r²SCAN run on Ba2Cu4Sb3As (P-4m2) finished: states at Fermi level with spin-orbit coupling = 0.35 per eV per atom
r²SCAN run on cubic RbMgBO3 (P2_13, #198), T/K = 300 finished: lattice thermal conductivity = 2.1 W/(m K), isotopically pure lattice thermal conductivity = 2.1 W/(m K), lattice thermal conductivity in 100 nm grains = 1.6 W/(m K), lattice thermal diffusivity = 1.0 mm²/s, isochoric heat capacity = 2.08 MJ/(m³ K), heat capacity weighted anharmonic linewidth percent of frequency = 3.2
BEEF-vdW run on orthorhombic IrCoRhAl4 (Amm2, #38), -2% equibiaxial strain in (001) finished: volume = 14 Å³ per atom
HSE06 run on monoclinic CoNi4Cu5 (C2/m, #12) finished: calculated band gap = 0.0 eV
rev-vdW-DF2 run on Co2NiAl (P4/mmm) finished: calculated band gap = 0.0 eV
r²SCAN run on monoclinic AgHg4F10 (C2/m, #12) finished: electron mass (along b) = 3.4 m_e, electron mass (along c) = 5.3 m_e
r²SCAN run on tetragonal Ti4TaC4 (I4/m, #87) finished: energy of formation = -0.9 eV per atom
r²SCAN run on orthorhombic nickel disulfide (Pnnm, #58) finished: bulk modulus = 94 GPa [experimental value: NiS2 (vaesite, Pa-3): bulk modulus = 109 GPa (linear P-V fit to 4 GPa, static compression)]
r²SCAN run on orthorhombic YMg4Pt (Pmma, #51) finished: reflectance (450 nm) = 61 %, reflectance (550 nm) = 66 %, reflectance (633 nm) = 67 %, reflectance (650 nm) = 68 %
r²SCAN run on orthorhombic CaPtCuAl5 (Imm2, #44) finished: field gradient Vzz (Ca) = 3.20 ×10²¹ V/m², field gradient's asymmetry (Ca) = 0.13, quadrupole coupling size (Ca) = 3.15 MHz, highest NQR line (Ca) = 0.674 MHz, field gradient Vzz (Cu) = -0.38 ×10²¹ V/m²
r²SCAN run on tetragonal Ti4NbCo3 (P4/mmm, #123) (remark: doubtful: the cells may be in different spin or electronic states, so their differences needn't come from the stated change) finished: lowest optical phonon at the zone centre (negative if imaginary) = 90.78 cm⁻¹
r²SCAN run on WMoRu5Ir (Amm2) finished: volume = 14 Å³ per atom